r2SCAN run on orthorhombic Hf₄Zr₂Ti₂N₉ in Immm, no. 71 finished: unit cell volume = 401.9 Å³, number of atoms in the cell = 34, volume per atom = 11.82 Å³